Calculated properties

| Compound | Space group | Case | Method | Remark | Result |
|---|---|---|---|---|---|
| ThCr2Si2-type LaPd2As2 | - | - | revTPSS | - | DOS near EF (about ±0.2 eV) 0.333 states/eV per atom |
| TaNb2 | Fd-3m | on the lattice of TaV2 | DFT (r2SCAN) | - | DOS near EF (about ±0.2 eV) 0.480 states/eV per atom; orientationally averaged unscreened plasma frequency 5.216 eV; product of resistivity and electron mean free path, averaged over directions 12.14 10⁻¹⁶ Ω m² |
| C54 TiSi2 | Fddd | - | DFT (LDA) | - | DOS near EF (about ±0.2 eV) 0.361 states/eV per atom |
| VSc | Pm-3m, #221 | - | DFT-PBE | not the ground state | DOS near EF (about ±0.2 eV) 1.182 states/eV per atom; average electron speed at the Fermi level 2.668 10⁵ m/s; DOS spin polarization near EF 15.62 %; maximum site-projected spin moment 2.124 Bohr magnetons |
| LaAl2Ge2 | P-3m1, #164 | - | RPBE | - | DOS near EF (about ±0.2 eV) 0.372 states/eV per atom |
| TaNbN2 | P4/mmm, #123 | constrained to the TaNbC2 lattice | vdW-DF-cx | - | DOS near EF (about ±0.2 eV) 0.501 states/eV per atom |
| TiCrN2 | R-3m | at 6 GPa | r2SCAN+rVV10 | doubtful | DOS near EF (about ±0.2 eV) 0.246 states/eV per atom; average electron speed at the Fermi level 5.044 10⁵ m/s; DOS spin polarization near EF -75.37 %; maximum site-projected spin moment 2.539 Bohr magnetons |
| HfAu2Al | Fm-3m, #225 | - | MS2 | - | DOS near EF (about ±0.2 eV) 0.299 states/eV per atom |
| Li3Au | Fm-3m | - | DFT-PBEsol | - | DOS near EF (about ±0.2 eV) 0.328 states/eV per atom; average electron speed at the Fermi level 7.251 10⁵ m/s; orientationally averaged unscreened plasma frequency 5.905 eV |
| TiTaAl2 | I4/mmm | - | DFT-PBEsol | - | DOS near EF (about ±0.2 eV) 0.624 states/eV per atom; average electron speed at the Fermi level 4.293 10⁵ m/s; GH 73.57 GPa; Young's modulus E in the Hill approximation 188.6 GPa; elastic stiffness c11 188.6 GPa; elastic stiffness c12 143.0 GPa |
| TaZn2 | Fd-3m | - | DFT-PBEsol | - | DOS near EF (about ±0.2 eV) 0.404 states/eV per atom; orientationally averaged unscreened plasma frequency 3.939 eV; product of resistivity and electron mean free path, averaged over directions 15.49 10⁻¹⁶ Ω m² |
| Ga4SbN3 | P-43m, #215 | - | DFT-PBEsol | - | DOS near EF (about ±0.2 eV) 0.276 states/eV per atom |